{"compound": "SnSiGe2", "space_group": "No. 160", "method": "PET-MAD-S 1.6 (machine-learned potential)", "unit-cell volume (hexagonal axes) [Å³]": 300.1, "number of formula units Z": 3}
{"compound": "Lu8Te", "space_group": "P-62m", "method": "DFT-r2SCAN", "unit-cell volume (9 atoms) [Å³]": 255.9, "volume per atom [Å³]": 28.43}
{"compound": "Ti4MoCo3 intermetallic", "space_group": "No. 123", "method": "EAM (force field)", "unit-cell volume [Å³]": 119.1, "number of formula units Z": 1, "volume per atom [Å³]": 14.88}
{"compound": "Ga12O17S", "space_group": "No. 8", "method": "DFT-r2SCAN", "unit-cell volume [Å³]": 652.2, "number of formula units Z": 2}